At the r²SCAN with HSE06 band edges level, O-site Cl in triclinic Ag10Si4O13 (P-1) (chemical potentials from equilibrium with the compound's decomposition products, position 2i, (x, y, z) = (0.18, 0.12, 0.22)) (remark: further charges may be stable) shows a defect formation enthalpy with the Fermi energy at midgap of 2.08 eV.